Calculated properties

r²SCAN gives non-crystalline Si₁₉.₇Al₁₈.₂O₅₂.₈N₉.₃ (remark: a learned potential made the glass) a formation energy of -2.664 eV/atom.
r²SCAN predicts that amorphous Si57Al23Mg20 oxide (remark: a learned potential made the glass) has a formation energy of -2.955 eV/atom.
r2SCAN+D3 gives non-crystalline Te-Ga-As (14 at.% Ga and 7 at.% As, balance Te) (remark: a learned potential made the glass) a formation energy of -0.032 eV/atom.
r²SCAN predicts that amorphous Si44Y42La14 oxynitride with 36% N (remark: a learned potential made the glass) has a formation energy of -2.692 eV/atom.